Calculated properties

At the Boltzmann equation in r²SCAN+U level, NiGaW2O8 in Pc (remark: without scattering by spins) shows a lattice thermal conductivity anisotropy κ_max/κ_min at 300 K (r2SCAN+U) of 1.53, a smallest eigenvalue of the κ_lat tensor (r2SCAN+U, T = 300 K) of 5.10 W/m-K and a r2SCAN+U BTE lattice thermal conductivity κ_lat at 300 K, averaged over x, y and z of 6.08 W/m-K.